{"compound": "AlCoW", "space_group": "P3_112", "method": "BLYP", "unit cell volume [Å³]": 126.7, "number of atoms in the cell": 9}
{"compound": "CuKS3Zr", "space_group": "Cmcm", "method": "DFT-PBE", "unit cell volume (Z = 4) [Å³]": 530.7}